DFT results

Al$_{3}$PtNd$_{2}$ (space group R$\bar{3}$m, rhombohedral) was studied in DFT (r2SCAN), where its mass that the first step takes up as Mg equals 2.2 %.